Simulation summary

Crystal & Symmetry & Case & Functional & Lowest Γ-point phonon frequency excluding acoustic modes (imaginary reported as negative) [cm-1] \\
\hline
aluminum tetraoxycarbide & Cmc2$_1$, No. 36 & [001] axis strained uniaxially by +2.25% & r2SCAN meta-GGA & 159.4 \\